| formula | space group | functional | remark | total magnetic moment [μB/formula unit] |
|---|---|---|---|---|
| BaW2O6 | No. 12 | r2SCAN meta-GGA | - | 0.00 |
| spinel ZnCr2S4 | Fd-3m | HSEsol | - | 6.00 |
| Bi2SeS2 | P21/m | r2SCAN+D4 | - | 0.00 |
| Th3Ge2Se2 | No. 199 | r2SCAN meta-GGA | - | 0.00 |
| Heusler Ni2TiIn | - | r2SCAN+D4 | - | 0.00 |
| SrPd4Sn12 | Im-3 | r2SCAN+rVV10 | - | 0.00 |
| FeCu3Cd10 | P63/mmc | DFT (PBE) | another spin order may be lower | 2.17 |
| Mn9Pd2Pb | Imm2 | DFT (PBE) | - | 0.00 |
| Co3AgN | No. 221 | r2SCAN meta-GGA | - | 5.0 |
| LiCoF4 | Cmmm | r2SCAN meta-GGA | - | 0.00 |
| GdTa3O9 | No. 11 | r2SCAN meta-GGA | the magnetic order is undecided | 0.00 |
| Cu4Zn3Ga | No. 229 | r2SCAN meta-GGA | - | 0.00 |
| Mg2Mn2TeSe3 | Fmm2 | DFT (PBEsol) | not the ground state | 10.0 |
| SrLaMnTaO6 | No. 4 | r2SCAN+U | - | 0.00 |
| Bi4Te5S | No. 166 | optB86b-vdW | - | 0.00 |
| Ti4CoCu | No. 123 | r2SCAN meta-GGA | - | 0.71 |